First-principles data

Ba$_{4}$CePu$_{3}$O$_{12}$ [No. 229] by r2SCAN shifted to the HSE06 gap → long-wavelength index of refraction 2.02, high-frequency dielectric constant ε$_{∞}$ 4.09, refractive index n (λ = 589 nm) 2.07, Abbe number V$_{d}$ 27, direct absorption edge (α = 1 μm⁻¹) 3.70 eV, calculated E$_{onset}$ − E$_{g}$ 0.60 eV
CdAsSe$_{2}$Cl [No. 12] by r2SCAN+rVV10 shifted to the HSE06 gap → long-wavelength index of refraction 3.03, high-frequency dielectric constant ε$_{∞}$ 9.20, refractive index n (λ = 589 nm) 3.69, optical anisotropy Δn in the long-wavelength limit 0.805, 589 nm birefringence 1.468, direct absorption edge (α = 1 μm⁻¹) 2.02 eV
alpha-PtO$_{2}$ [No. 164] by r2SCAN+rVV10 shifted to the HSE06 gap → long-wavelength index of refraction 2.69, high-frequency dielectric constant ε$_{∞}$ 7.22, refractive index n (λ = 589 nm) 2.84, optical anisotropy Δn in the long-wavelength limit 0.652, 589 nm birefringence 0.743, Abbe number V$_{d}$ 14
Na$_{4}$Nd$_{3}$TmS$_{8}$ [No. 166] by r2SCAN shifted to the HSE06 gap → long-wavelength index of refraction 2.24, high-frequency dielectric constant ε$_{∞}$ 5.00, refractive index n (λ = 589 nm) 2.35, optical anisotropy Δn in the long-wavelength limit 0.124, 589 nm birefringence 0.154, Abbe number V$_{d}$ 14
Ca$_{2}$MnTe$_{3}$ [No. 63] by r2SCAN+rVV10 shifted to the HSE06 gap → long-wavelength index of refraction 2.58, high-frequency dielectric constant ε$_{∞}$ 6.67, refractive index n (λ = 589 nm) 2.85, optical anisotropy Δn in the long-wavelength limit 0.030, 589 nm birefringence 0.022, direct absorption edge (α = 1 μm⁻¹) 2.69 eV
C$_{11}$H$_{9}$CuIN$_{3}$O [No. 2] by r2SCAN+rVV10 shifted to the HSE06 gap → long-wavelength index of refraction 1.85, high-frequency dielectric constant ε$_{∞}$ 3.41, refractive index n (λ = 589 nm) 1.92, optical anisotropy Δn in the long-wavelength limit 0.244, 589 nm birefringence 0.281, direct absorption edge (α = 1 μm⁻¹) 2.71 eV
InSb3(PO4)6 [Pc] by r2SCAN shifted to the HSE06 gap → long-wavelength index of refraction 1.66, high-frequency dielectric constant ε$_{∞}$ 2.76, refractive index n (λ = 589 nm) 1.68, optical anisotropy Δn in the long-wavelength limit 0.006, 589 nm birefringence 0.007, Abbe number V$_{d}$ 58
Bi$_{4}$HgS$_{7}$ [No. 8] by r2SCAN shifted to the HSE06 gap with spin–orbit coupling → long-wavelength index of refraction 3.64, high-frequency dielectric constant ε$_{∞}$ 13.2, refractive index n (λ = 589 nm) 4.64, optical anisotropy Δn in the long-wavelength limit 0.429, 589 nm birefringence 0.589, direct absorption edge (α = 1 μm⁻¹) 1.28 eV
BaB$_{2}$O$_{3}$(OH)$_{2}$ [No. 13] by r2SCAN shifted to the HSE06 gap → long-wavelength index of refraction 1.66, high-frequency dielectric constant ε$_{∞}$ 2.77, refractive index n (λ = 589 nm) 1.68, optical anisotropy Δn in the long-wavelength limit 0.021, 589 nm birefringence 0.021, Abbe number V$_{d}$ 80
Cs$_{4}$CdBi$_{2}$ [No. 166] by r2SCAN+rVV10 shifted to the HSE06 gap → long-wavelength index of refraction 2.49, high-frequency dielectric constant ε$_{∞}$ 6.19, refractive index n (λ = 589 nm) 3.62, optical anisotropy Δn in the long-wavelength limit 0.557, 589 nm birefringence 2.078, direct absorption edge (α = 1 μm⁻¹) 1.71 eV
ilmenite-type LiTaO3 [R-3] by r2SCAN shifted to the HSE06 gap → long-wavelength index of refraction 1.97, high-frequency dielectric constant ε$_{∞}$ 3.90, refractive index n (λ = 589 nm) 2.01, optical anisotropy Δn in the long-wavelength limit 0.174, 589 nm birefringence 0.188, Abbe number V$_{d}$ 39 [lab value: LiTaO3 (R3c): refractive index 2.175 (single crystal, at 589 nm), electronic permittivity 4.75 (single crystal, at 500 nm, along c, square of index near 500 nm, not long-wavelength limit), size of the birefringence 0.002 (stoichiometric, negative sign)]
Tl4CrI6 [Cccm] by r2SCAN+U+rVV10 shifted to the HSE06 gap → long-wavelength index of refraction 2.34, high-frequency dielectric constant ε$_{∞}$ 5.47, refractive index n (λ = 589 nm) 2.46, optical anisotropy Δn in the long-wavelength limit 0.042, 589 nm birefringence 0.054, direct absorption edge (α = 1 μm⁻¹) 3.28 eV
C$_{2}$H$_{9}$NO$_{6}$P$_{2}$ [No. 2] by r2SCAN+rVV10 shifted to the HSE06 gap → long-wavelength index of refraction 1.60, high-frequency dielectric constant ε$_{∞}$ 2.56, refractive index n (λ = 589 nm) 1.61, optical anisotropy Δn in the long-wavelength limit 0.037, 589 nm birefringence 0.037, Abbe number V$_{d}$ 75
Rb$_{2}$MgSnSe$_{4}$ [No. 121] by r2SCAN+rVV10 shifted to the HSE06 gap → long-wavelength index of refraction 2.23, high-frequency dielectric constant ε$_{∞}$ 4.99, refractive index n (λ = 589 nm) 2.37, optical anisotropy Δn in the long-wavelength limit 0.156, 589 nm birefringence 0.184, Abbe number V$_{d}$ 11
Tl$_{2}$HgAuCl$_{6}$ [No. 12] by r2SCAN+rVV10 shifted to the HSE06 gap → long-wavelength index of refraction 2.19, high-frequency dielectric constant ε$_{∞}$ 4.81, refractive index n (λ = 589 nm) 1.96, optical anisotropy Δn in the long-wavelength limit 0.341, 589 nm birefringence 0.644, direct absorption edge (α = 1 μm⁻¹) 1.55 eV
Li$_{3}$Sc$_{2}$PuS$_{6}$ [No. 12] by r2SCAN shifted to the HSE06 gap → long-wavelength index of refraction 2.41, high-frequency dielectric constant ε$_{∞}$ 5.79, refractive index n (λ = 589 nm) 2.59, optical anisotropy Δn in the long-wavelength limit 0.206, 589 nm birefringence 0.312, direct absorption edge (α = 1 μm⁻¹) 2.40 eV
Cd2SiAs4 [Pnma] by r2SCAN shifted to the HSE06 gap → long-wavelength index of refraction 3.49, high-frequency dielectric constant ε$_{∞}$ 12.2, refractive index n (λ = 589 nm) 4.05, optical anisotropy Δn in the long-wavelength limit 0.192, 589 nm birefringence 0.639, direct absorption edge (α = 1 μm⁻¹) 1.17 eV
Cu$_{2}$NiF$_{6}$ [No. 12] by r2SCAN+U shifted to the HSE06 gap → long-wavelength index of refraction 1.57, high-frequency dielectric constant ε$_{∞}$ 2.45, refractive index n (λ = 589 nm) 1.58, optical anisotropy Δn in the long-wavelength limit 0.094, 589 nm birefringence 0.102, Abbe number V$_{d}$ 49
AgCuBrCl2 [P-1] by r2SCAN+rVV10 shifted to the HSE06 gap → long-wavelength index of refraction 2.27, high-frequency dielectric constant ε$_{∞}$ 5.17, refractive index n (λ = 589 nm) 3.31, optical anisotropy Δn in the long-wavelength limit 0.625, 589 nm birefringence 2.147, direct absorption edge (α = 1 μm⁻¹) 2.04 eV
BaCu$_{2}$Se$_{2}$ [No. 139] by r2SCAN shifted to the HSE06 gap → long-wavelength index of refraction 2.92, high-frequency dielectric constant ε$_{∞}$ 8.54, refractive index n (λ = 589 nm) 3.26, optical anisotropy Δn in the long-wavelength limit 0.015, 589 nm birefringence 0.661, direct absorption edge (α = 1 μm⁻¹) 1.24 eV
Fr$_{4}$TlCl$_{5}$ [No. 79] by r2SCAN shifted to the HSE06 gap with spin–orbit coupling → long-wavelength index of refraction 1.71, high-frequency dielectric constant ε$_{∞}$ 2.91, refractive index n (λ = 589 nm) 1.74, optical anisotropy Δn in the long-wavelength limit 0.001, 589 nm birefringence 0.002, Abbe number V$_{d}$ 30
In$_{2}$GaTiBr$_{6}$ [No. 2] by r2SCAN+U+rVV10 shifted to the HSE06 gap → long-wavelength index of refraction 2.24, high-frequency dielectric constant ε$_{∞}$ 5.03, refractive index n (λ = 589 nm) 2.42, optical anisotropy Δn in the long-wavelength limit 0.083, 589 nm birefringence 0.133, direct absorption edge (α = 1 μm⁻¹) 2.34 eV
Ba2HgO3 [R-3m] by r2SCAN shifted to the HSE06 gap → long-wavelength index of refraction 1.92, high-frequency dielectric constant ε$_{∞}$ 3.70, refractive index n (λ = 589 nm) 1.98, optical anisotropy Δn in the long-wavelength limit 0.204, 589 nm birefringence 0.235, Abbe number V$_{d}$ 20
Ag$_{2}$TeSe$_{2}$S [No. 9] by r2SCAN+rVV10 shifted to the HSE06 gap → long-wavelength index of refraction 3.97, high-frequency dielectric constant ε$_{∞}$ 15.7, refractive index n (λ = 589 nm) 4.27, optical anisotropy Δn in the long-wavelength limit 0.147, 589 nm birefringence 1.476, direct absorption edge (α = 1 μm⁻¹) 1.12 eV